With r2SCAN, we obtain for the 119Sn Mössbauer resonance in Rh₄SbSn₃Sr₂ in P4̄m2 a mean isomer shift δ with respect to CaSnO₃ or SnO₂ of 1.74 mm/s.
Calculations on the 119Sn Mössbauer resonance in CaS₄Sn₃ in Pm with r2SCAN+rVV10 yield a mean isomer shift δ with respect to CaSnO₃ or SnO₂ of 3.44 mm/s.
Calculations on the 119Sn Mössbauer resonance in Pd₁₅Sn₄Ta in P4/mmm with r2SCAN yield a mean isomer shift δ with respect to CaSnO₃ or SnO₂ of 1.68 mm/s.
Calculations on the 119Sn Mössbauer resonance in Cl₈Rb₂Sn₃ in C2/m with r2SCAN+rVV10 yield a mean isomer shift δ with respect to CaSnO₃ or SnO₂ of 4.17 mm/s.
With r2SCAN, we obtain for the 119Sn Mössbauer resonance in Pt₂Sn₂TiZr in Pm a mean isomer shift δ with respect to CaSnO₃ or SnO₂ of 1.47 mm/s.
Calculations on the 119Sn Mössbauer resonance in Fe₆LaSn₆ in P6/mmm with r2SCAN yield a mean isomer shift δ with respect to CaSnO₃ or SnO₂ of 1.88 mm/s.
With r2SCAN+rVV10, we obtain for the 119Sn Mössbauer resonance in CaI₈Sn₃ in R3̄m a mean isomer shift δ with respect to CaSnO₃ or SnO₂ of 4.06 mm/s.
Calculations on the 119Sn Mössbauer spectrum of SrSn2Se4 in I222 with r2SCAN+rVV10 yield a mean isomer shift δ with respect to CaSnO₃ or SnO₂ of 2.70 mm/s.
With r2SCAN, we obtain for the 119Sn Mössbauer resonance in Ca₄In₂Sn₅ in P2/m a mean isomer shift δ with respect to CaSnO₃ or SnO₂ of 2.28 mm/s.